Simulation summary

SCAN run on TiRuO4 in Cmmm finished: volume of the conventional unit cell = 126.0 Å³, number of atoms in the cell = 12, volume per atom = 10.50 Å³
HISS+SOC run on AgGaZn5 in P4/mmm finished: cell volume (Z = 1) = 117.1 Å³
r²SCAN run on Mg5In6 in P-1 finished: cell volume = 263.3 Å³, number of atoms in the cell = 11, volume per atom = 23.94 Å³
TM run on Zr3PtNi2Zn3 in P-62m finished: unit cell volume = 143.2 Å³, number of formula units Z = 1, volume per atom = 15.91 Å³
r²SCAN run on Ca3MgGe2O8 in P21/c finished: unit-cell volume (56 atoms) = 703.9 Å³
r2SCAN+U+rVV10 run on Na2GaTiCl6 in P1 finished: volume of the conventional unit cell (Z = 1) = 248.5 Å³
r²SCAN run on AlMo3O6 in P321 finished: cell volume = 798.4 Å³, number of formula units Z = 8
PET-OMat-S (machine-learned potential) run on MoSi2C3 in Imm2 finished: cell volume V = 135.9 Å³, number of formula units Z = 2
r²SCAN run on Zr3CTe in Cmcm finished: volume of the conventional unit cell (Z = 4) = 377.2 Å³
AM05 run on SrAg2ZrSn2 in R3m finished: unit cell volume (hexagonal axes) = 455.0 Å³, number of formula units Z = 3, volume per atom = 25.28 Å³
GGA-PBEsol run on GePbCSn in P3m1 finished: conventional cell volume = 88.15 Å³, number of formula units Z = 1
SevenNet-l3i5+D3(BJ) (machine-learned potential) run on Al4NAs2Sb in I-4 finished: unit-cell volume = 321.7 Å³, number of formula units Z = 2, volume per atom = 20.11 Å³